Formula  Symmetry  Method  Result
rhombohedral Rb2Th(BO3)2  R-3m  r2SCAN  electron density of states mass 0.50 m_e; effective density of conduction states at 300 K 8.8e+18 per cm³; distance to the next conduction band 0.27 eV; hole mass 2.9 m_e; hole density of states mass 4.0 m_e; effective density of valence states at 300 K 2e+20 per cm³
C10H18N8S2  C2/c  r2SCAN+rVV10  electron density of states mass 2.5 m_e; effective density of conduction states at 300 K 1e+20 per cm³; distance to the next conduction band 0.13 eV; hole mass 10 m_e; hole density of states mass 10 m_e; effective density of valence states at 300 K 7.9e+20 per cm³
Cs3SrNi2F9  P-3m1  r2SCAN+U  electron density of states mass 17 m_e; effective density of conduction states at 300 K 1.8e+21 per cm³; distance to the next conduction band of its spin 0.04 eV; hole mass 27 m_e; hole density of states mass 25 m_e; effective density of valence states at 300 K 3.2e+21 per cm³
trigonal NaNiScF6  P-31c  r2SCAN+U  electron density of states mass 23 m_e; effective density of conduction states at 300 K 2.8e+21 per cm³; distance to the next conduction band of its spin 0.00 eV; distance to the conduction bottom of the other spin 0.73 eV; hole mass 47 m_e; hole density of states mass 27 m_e
monoclinic V2OF4  C2/c  r2SCAN+U  electron density of states mass 17 m_e; effective density of conduction states at 300 K 1.7e+21 per cm³; distance to the next conduction band of its spin 0.00 eV; hole mass 32 m_e; hole density of states mass 22 m_e; effective density of valence states at 300 K 2.5e+21 per cm³
orthorhombic KLuBeSe3  Cmcm  r2SCAN+rVV10  electron density of states mass 0.61 m_e; effective density of conduction states at 300 K 1.2e+19 per cm³; distance to the next conduction band 0.41 eV; hole mass 0.59 m_e; hole density of states mass 1.1 m_e; effective density of valence states at 300 K 3e+19 per cm³
monoclinic BaSr2F8  Cm  r2SCAN  electron density of states mass 13 m_e; effective density of conduction states at 300 K 1.2e+21 per cm³; distance to the next conduction band of its spin 0.22 eV; hole mass 17 m_e; hole density of states mass 12 m_e; effective density of valence states at 300 K 1e+21 per cm³
cubic Rb2NaAlH6  Fm-3m  r2SCAN  electron density of states mass 0.40 m_e; effective density of conduction states at 300 K 6.3e+18 per cm³; distance to the next conduction band 3.62 eV; hole mass 1.2 m_e; hole density of states mass 2.5 m_e; effective density of valence states at 300 K 9.7e+19 per cm³
V2P2O7  C2/m  r2SCAN+U  electron density of states mass 0.60 m_e; effective density of conduction states at 300 K 1.2e+19 per cm³; distance to the next conduction band of its spin 0.28 eV; hole mass 26 m_e; hole density of states mass 25 m_e; effective density of valence states at 300 K 3.1e+21 per cm³
monoclinic RbNaBi2O4  C2  r2SCAN  electron density of states mass 1.0 m_e; effective density of conduction states at 300 K 2.6e+19 per cm³; distance to the next conduction band 1.10 eV; hole mass 2.0 m_e; hole density of states mass 2.7 m_e; effective density of valence states at 300 K 1.1e+20 per cm³
monoclinic Ca5SnS6  C2/m  r2SCAN  electron density of states mass 0.99 m_e; effective density of conduction states at 300 K 2.5e+19 per cm³; distance to the next conduction band 0.64 eV; hole mass 2.8 m_e; hole density of states mass 4.5 m_e; effective density of valence states at 300 K 2.4e+20 per cm³
Tl3B3Se10  P-1  r2SCAN  electron density of states mass 1.7 m_e; effective density of conduction states at 300 K 5.6e+19 per cm³; distance to the next conduction band 0.00 eV; hole mass 1.9 m_e; hole density of states mass 3.1 m_e; effective density of valence states at 300 K 1.4e+20 per cm³
monoclinic CsFSI (CsNS2O4F2)  P21/c  r2SCAN  electron density of states mass 0.61 m_e; effective density of conduction states at 300 K 1.2e+19 per cm³; distance to the next conduction band 0.45 eV; hole mass 33 m_e; hole density of states mass 18 m_e; effective density of valence states at 300 K 2e+21 per cm³
orthorhombic TaI2Br2  Immm  r2SCAN+rVV10  electron density of states mass 2.5 m_e; effective density of conduction states at 300 K 9.7e+19 per cm³; distance to the next conduction band 0.32 eV; hole mass 7.8 m_e; hole density of states mass 15 m_e; effective density of valence states at 300 K 1.5e+21 per cm³
cubic Ba2LaTaO6  Fm-3m  r2SCAN  electron density of states mass 3.5 m_e; effective density of conduction states at 300 K 1.7e+20 per cm³; distance to the next conduction band 0.00 eV; hole mass 2.5 m_e; hole density of states mass 12 m_e; effective density of valence states at 300 K 1e+21 per cm³
cubic Cs2SrPbCl6  Fm-3m  r2SCAN+rVV10  electron density of states mass 2.0 m_e; effective density of conduction states at 300 K 6.9e+19 per cm³; distance to the next conduction band 0.31 eV; hole mass 1.0 m_e; hole density of states mass 2.4 m_e; effective density of valence states at 300 K 9.3e+19 per cm³
orthorhombic perovskite neodymium cobaltite  -  r2SCAN+U  electron density of states mass 4.7 m_e; effective density of conduction states at 300 K 2.6e+20 per cm³; distance to the next conduction band 0.00 eV; hole mass 3.6 m_e; hole density of states mass 6.5 m_e; effective density of valence states at 300 K 4.1e+20 per cm³
orthorhombic BaGdAgTe2Se  Cmcm  r2SCAN+rVV10  electron density of states mass 0.64 m_e; effective density of conduction states at 300 K 1.3e+19 per cm³; distance to the next conduction band of its spin 0.14 eV; hole mass 0.55 m_e; hole density of states mass 0.62 m_e; effective density of valence states at 300 K 1.2e+19 per cm³
triclinic Sr2AgIrO6  P-1  r2SCAN  electron density of states mass 4.9 m_e; effective density of conduction states at 300 K 2.7e+20 per cm³; distance to the next conduction band of its spin 0.02 eV; hole mass 3.3 m_e; hole density of states mass 4.9 m_e; effective density of valence states at 300 K 2.7e+20 per cm³
triclinic Cu2NiTaO6  P1  r2SCAN+U  electron density of states mass 9.4 m_e; effective density of conduction states at 300 K 7.2e+20 per cm³; distance to the next conduction band of its spin 0.05 eV; hole mass 2.4 m_e; hole density of states mass 9.2 m_e; effective density of valence states at 300 K 7e+20 per cm³
monoclinic Ba2AsN2  C2/m  r2SCAN+rVV10  electron density of states mass 0.80 m_e; effective density of conduction states at 300 K 1.8e+19 per cm³; distance to the next conduction band of its spin 0.40 eV; hole mass 1.5 m_e; hole density of states mass 1.7 m_e; effective density of valence states at 300 K 5.7e+19 per cm³
orthorhombic Ba2ZnSb2  Ibam  r2SCAN+rVV10  electron density of states mass 0.99 m_e; effective density of conduction states at 300 K 2.5e+19 per cm³; distance to the next conduction band 0.19 eV; hole mass 0.58 m_e; hole density of states mass 1.3 m_e; effective density of valence states at 300 K 3.6e+19 per cm³
Bi(SH)S  Pnma  r2SCAN+rVV10  electron density of states mass 1.2 m_e; effective density of conduction states at 300 K 3.5e+19 per cm³; distance to the next conduction band 0.16 eV; hole mass 0.83 m_e; hole density of states mass 2.2 m_e; effective density of valence states at 300 K 8.3e+19 per cm³
orthorhombic RbTl3I4  Cmmm  r2SCAN+rVV10  electron density of states mass 0.53 m_e; effective density of conduction states at 300 K 9.8e+18 per cm³; distance to the next conduction band 0.19 eV; hole mass 0.44 m_e; hole density of states mass 0.61 m_e; effective density of valence states at 300 K 1.2e+19 per cm³
rhombohedral NdSb5O12  R-3m  r2SCAN  electron density of states mass 3.6 m_e; effective density of conduction states at 300 K 1.7e+20 per cm³; distance to the next conduction band 1.00 eV; hole mass 2.1 m_e; hole density of states mass 7.1 m_e; effective density of valence states at 300 K 4.7e+20 per cm³
monoclinic MgAlO(PO4)  P21/c  r2SCAN  electron density of states mass 0.50 m_e; effective density of conduction states at 300 K 8.7e+18 per cm³; distance to the next conduction band 1.59 eV; hole mass 6.3 m_e; hole density of states mass 7.4 m_e; effective density of valence states at 300 K 5.1e+20 per cm³
trigonal Al2TeO6  P321  r2SCAN  electron density of states mass 0.47 m_e; effective density of conduction states at 300 K 8.1e+18 per cm³; distance to the next conduction band 0.87 eV; hole mass 5.4 m_e; hole density of states mass 11 m_e; effective density of valence states at 300 K 8.7e+20 per cm³
monoclinic CsMgCl3·6H2O  C2/c  r2SCAN  electron density of states mass 0.48 m_e; effective density of conduction states at 300 K 8.3e+18 per cm³; distance to the next conduction band 0.79 eV; hole mass 2.6 m_e; hole density of states mass 10 m_e; effective density of valence states at 300 K 8.3e+20 per cm³
monoclinic NaNd2OsO6  P21/c  r2SCAN  electron density of states mass 6.9 m_e; effective density of conduction states at 300 K 4.6e+20 per cm³; distance to the next conduction band of its spin 0.08 eV; hole mass 5.3 m_e; hole density of states mass 6.5 m_e; effective density of valence states at 300 K 4.1e+20 per cm³
triclinic C8H10MnN12  P-1  r2SCAN+rVV10  electron density of states mass 1.6 m_e; effective density of conduction states at 300 K 5.1e+19 per cm³; distance to the next conduction band of its spin 0.15 eV; distance to the conduction bottom of the other spin 0.16 eV; hole mass 5.1 m_e; hole density of states mass 5.0 m_e
monoclinic CsBa2YBr8  P2/m  r2SCAN+rVV10  electron density of states mass 2.3 m_e; effective density of conduction states at 300 K 9e+19 per cm³; distance to the next conduction band 0.18 eV; hole mass 2.0 m_e; hole density of states mass 3.7 m_e; effective density of valence states at 300 K 1.8e+20 per cm³
rhombohedral Sn5O(PO4)6  R-3  r2SCAN  electron density of states mass 0.98 m_e; effective density of conduction states at 300 K 2.4e+19 per cm³; distance to the next conduction band 1.25 eV; hole mass 8.7 m_e; hole density of states mass 11 m_e; effective density of valence states at 300 K 9.3e+20 per cm³